First-principles data

Crystal  Space group  Method  Conventional cell volume (hexagonal axes, 30 atoms) [Å³]  Volume per atom [Å³]
C3Sn2  #160  DFT-PBEsol  419.8  13.99